DFT results

According to PET-OMat-S (machine-learned potential), stannite Cu$_{2}$ZnSiTe$_{4}$ has a cell volume V of 436.2 Å³ and a number of atoms in the cell of 16.